First-principles data

C<sub>21</sub>H<sub>14</sub>BrClN<sub>2</sub> (space group P-1, No. 2), point defect S<sub>Cl</sub> by DD-RSH-CAM (remark: further charges may be stable) -> (0/−1) acceptor level above the valence band 3.02 eV, (0/−1) acceptor level below the conduction band 2.35 eV
CsOH·3H<sub>2</sub>O (space group P2<sub>1</sub>/c, No. 14), point defect Sr<sub>Cs</sub> by r2SCAN+rVV10 with HSE06 band edges -> (+1/0) donor level above the valence band 6.12 eV, (+1/0) donor level below the conduction band 0.39 eV
monoclinic Ag₂HgS₂SnTe₂ (space group C2), point defect Vac_Sn by HSE06 hybrid DFT -> (+2/+1) double donor level above the valence band 0.63 eV, (+2/+1) double donor level below the conduction band 0.02 eV, (+1/0) donor level above the valence band 0.65 eV, (+1/0) donor level below the conduction band 0.00 eV
MgCdTe2 (space group I-42d), interstitial H by r2SCAN+rVV10 with HSE06 band edges -> (+1/−1) transition level above the valence band 1.19 eV, (+1/−1) transition level below the conduction band 1.26 eV
Sr<sub>3</sub>ZnPtO<sub>6</sub> (space group R-3c, No. 167), point defect Zn<sub>Sr</sub> by HSE06 hybrid DFT -> (+1/0) donor level above the valence band 0.33 eV, (+1/0) donor level below the conduction band 4.06 eV
PtP2O6 (space group Pmna), Cl on O's site, site 8i at 0.11 0.26 0.83 by DD-RSH-CAM -> (+1/0) donor level above the valence band 4.05 eV, (+1/0) donor level below the conduction band 3.11 eV, (0/−1) acceptor level above the valence band 4.14 eV, (0/−1) acceptor level below the conduction band 3.02 eV
LiAsF6 (space group R-3), S on F's site by HSE06 hybrid DFT (remark: further charges may be stable) -> (+3/+2) triple donor level above the valence band 2.75 eV, (+3/+2) triple donor level below the conduction band 5.63 eV, (+2/+1) double donor level above the valence band 2.75 eV, (+2/+1) double donor level below the conduction band 5.63 eV, (+1/0) donor level above the valence band 3.94 eV, (+1/0) donor level below the conduction band 4.44 eV
tuite (tricalcium phosphate), point defect N<sub>O</sub>, site multiplicity 18, Wyckoff letter h, frac. coords 0.16 0.84 0.57 by r2SCAN with HSE06 band edges (remark: further charges may be stable) -> (+3/+1) transition level above the valence band 1.11 eV, (+3/+1) transition level below the conduction band 6.37 eV, (+1/0) donor level above the valence band 1.90 eV, (+1/0) donor level below the conduction band 5.58 eV, (0/−1) acceptor level above the valence band 2.60 eV, (0/−1) acceptor level below the conduction band 4.88 eV
Rb<sub>2</sub>Bi<sub>2</sub>(SeO<sub>3</sub>)<sub>3</sub>F<sub>2</sub> (space group Cm, No. 8), point defect Pb<sub>Bi</sub>, 2a site at (0.71, 0, 0.18) by HSE06 hybrid DFT -> (+1/−1) transition level above the valence band 1.01 eV, (+1/−1) transition level below the conduction band 3.52 eV
LaBiCu<sub>2</sub>O<sub>2</sub>Se<sub>2</sub> (space group P4mm, No. 99), point defect Mg<sub>Cu</sub> by r2SCAN with HSE06 band edges -> (+1/0) donor level above the valence band 1.01 eV, (+1/0) donor level below the conduction band 0.00 eV
HfZr3O8 (space group P1), Nb on Zr's site, site 1a at 0.53 1.0 0.5 by HSE06 hybrid DFT -> (+1/0) donor level above the valence band 3.68 eV, (+1/0) donor level below the conduction band 1.88 eV, (0/−1) acceptor level above the valence band 4.23 eV, (0/−1) acceptor level below the conduction band 1.32 eV
tilasite (CaMg(AsO<sub>4</sub>)F), point defect Mo<sub>As</sub> by HSE06 hybrid DFT -> (+1/0) donor level above the valence band 4.40 eV, (+1/0) donor level below the conduction band 1.92 eV, (0/−1) acceptor level above the valence band 5.96 eV